compound  space group  system  theory  κ_L,c (300 K, BTE, HSE06) [W/mK]
orthorhombic ScB₃O₆  Ibam  temperature: 300  HSE06 hybrid DFT  9.38